At the PBEsol level, BaCa2PBi (P4mm) shows a lowest ω_opt(Γ) (< 0 if imaginary) of 55.10 1/cm.

At the r2SCAN+rVV10 level, PdS2O6F2 (P-3) (at 300 K) shows a frequency below which phonons contribute 50% of κ_L in 100 nm grains of 46 1/cm and a frequency below which phonons contribute 90% of κ_L in 100 nm grains of 143 1/cm.

At the r2SCAN+U level, SrNi2V2O8 (I41cd) shows a closest V–O contact distance of 1.68 Å, a closest Ni–O contact distance of 2.01 Å and a closest Sr–O contact distance of 2.62 Å.

According to CAM-B3LYP, TlInP2Se6 (P-1) (geometry optimized at the r²SCAN+rVV10 level) has a computed smallest direct gap of 4.85 eV.

At the perturbation theory (r2SCAN) level, KCu2VTe4 (Ama2) (temperature: 600, bands: hse06, carriers: holes, doping: 19) shows an ε_∞ (AMSET input) of 9.3.

According to MACE-MPA-0+D3(BJ) (machine-learned potential), Al4As3Sb (I212121) has a VRH shear modulus G of 31.89 GPa, an aggregate Young's modulus Y (VRH) of 84.44 GPa, a highest Γ-point phonon frequency of the simulation cell of 352.1 1/cm, a ΔE vs. P-4m2 order of 0.024 meV/atom, a polycrystalline Poisson's ratio ν (Hill average) of 0.324 and an empirical Vickers hardness estimate of 4.816 GPa.

At the DD-r2SCANH with spin-orbit coupling level, BeCdSi2P4 (I-4) shows a computed VBM–CBM gap of 2.11 eV.

According to r2SCAN, Ba(AsF6)F (P-1) has a m_h* along a of 1.1 mₑ.

At the HSE06 level, BaLaZnRuO6 (I-4) shows a computed smallest direct gap of 2.68 eV.

At the r2SCAN+rVV10 level, Cd(0001)/1L-MoSSe (Se side down) shows an unrelaxed separation energy per unit area of 0.444 J/m², a sheet-to-surface distance of 3.272 Å, a contact work function of 3.873 eV and a change in vacuum level upon adsorption of the 2D material of 1.017 eV.

At the r2SCAN level, Sc4Zn3Ga (R-3m) shows a free-carrier plasma frequency of 3.62 eV, a Fermi-surface rms average of v_F of 3.53 ×10⁵ m/s, an electrical resistivity times electron MFP of 14.8 ×10⁻¹⁶ Ω m², a lowest free-carrier plasma energy of 3.61 eV, a maximum Drude plasma frequency of 3.65 eV and a product of resistivity and electron mean free path along the most favourable axis of 14.7 ×10⁻¹⁶ Ω m².

At the HSE06 level, Li(O2)4 (R-3m) shows a computed band gap in one spin channel of 4.04 eV.